Computed values

crystal	symmetry	system	theory	remark	result
tetragonal GeIn₂Se	I-42d	Ge monovacancy, at the allowed chemical potentials that minimize its formation energy	r2SCAN+rVV10 with HSE06 band edges	further charges may be stable	formation energy in the +2 charge state with the Fermi level at the valence band maximum 1.02 eV; formation energy in the +1 charge state with the Fermi level at the valence band maximum 1.38 eV; formation energy in the 0 charge state with the Fermi level at the valence band maximum 1.74 eV; formation energy in the -1 charge state with the Fermi level at the valence band maximum 2.37 eV; formation energy in the -2 charge state with the Fermi level at the valence band maximum 3.20 eV
tetragonal Mg₂SeTe	I-42d	interstitial Se, at the allowed chemical potentials that minimize its formation energy	r2SCAN+rVV10 with HSE06 band edges	further charges may be stable	formation energy in the +2 charge state with the Fermi level at the valence band maximum 1.57 eV; formation energy in the +1 charge state with the Fermi level at the valence band maximum 1.54 eV; formation energy in the 0 charge state with the Fermi level at the valence band maximum 2.14 eV; formation energy in the -2 charge state with the Fermi level at the valence band maximum 7.27 eV
orthorhombic Cu₂HgSe₄Si	Pmn2₁	substitutional Li on the Hg site, at the allowed chemical potentials that minimize its formation energy	r2SCAN with HSE06 band edges	-	formation energy in the 0 charge state with the Fermi level at the valence band maximum 0.60 eV; formation energy in the -1 charge state with the Fermi level at the valence band maximum 0.64 eV
trigonal Cd₂SSe	P3m1	interstitial Se, at the allowed chemical potentials that minimize its formation energy	r2SCAN+rVV10 with HSE06 band edges	-	formation energy in the +2 charge state with the Fermi level at the valence band maximum 0.94 eV; formation energy in the +1 charge state with the Fermi level at the valence band maximum 1.07 eV; formation energy in the 0 charge state with the Fermi level at the valence band maximum 1.53 eV; formation energy in the -1 charge state with the Fermi level at the valence band maximum 3.98 eV; formation energy in the -2 charge state with the Fermi level at the valence band maximum 5.38 eV
tetragonal Cu₂GaInS₄	I-4	Cu on the In site, at the allowed chemical potentials that minimize its formation energy	r2SCAN with HSE06 band edges	-	formation energy in the -2 charge state with the Fermi level at the valence band maximum 2.39 eV
anosovite-type N₅Ta₃	-	substitutional Fe on the Ta site, Wyckoff site 8f, x = 0, y = 0.13, z = 0.56, chemical potentials fixed by the decomposition phases	r2SCAN with HSE06 band edges	further charges may be stable	formation energy in the +2 charge state with the Fermi level at the valence band maximum 2.17 eV; formation energy in the +1 charge state with the Fermi level at the valence band maximum 3.70 eV; formation energy in the 0 charge state with the Fermi level at the valence band maximum 4.12 eV; formation energy in the -1 charge state with the Fermi level at the valence band maximum 4.98 eV; formation energy in the -2 charge state with the Fermi level at the valence band maximum 6.21 eV
wurtzite CdS	-	substitutional O on the S site, at the allowed chemical potentials that minimize its formation energy	r2SCAN+rVV10 with HSE06 band edges	-	formation energy in the +2 charge state with the Fermi level at the valence band maximum 1.28 eV; formation energy in the 0 charge state with the Fermi level at the valence band maximum 0.49 eV; formation energy in the -1 charge state with the Fermi level at the valence band maximum 3.49 eV
ternary skutterudite Ge₃Rh₂Se₃	-	substitutional S on the Se site, 18f site at (0.02, 0.19, 0.33), most favorable growth conditions for the defect	r2SCAN with HSE06 band edges	-	formation energy in the 0 charge state with the Fermi level at the valence band maximum 0.12 eV